Calculated properties

At the r2SCAN meta-GGA level, PuYO4 (P4/mmm) shows a total magnetic moment of 3.0 μB/formula unit.
According to r2SCANh, Sr8InSn7O24 (P-1) has a magnetic moment per formula unit of 0.00 μB.